Simulation summary

AMSET without the carriers' screening of phonons (r2SCAN's bands fitted to HSE06's, with spin-orbit coupling) gives triclinic K<sub>2</sub>GeSe<sub>3</sub> (P-1) a mobility of electrons at 900 K by AMSET of 1 cm²/(V s), a peak power factor with electrons at 900 K by AMSET of 1.2 μW/(cm K²), a Seebeck coefficient with 10¹⁹ electrons per cm³ at 900 K by AMSET of -483 μV/K, a peak figure of merit with electrons at 900 K for an assumed lattice of 0.10, a mobility of electrons at 900 K by AMSET along the second-best axis of 1 cm²/(V s) and a rate at which polar phonons scatter electrons in the pure crystal at 900 K of 1109.6 per ps.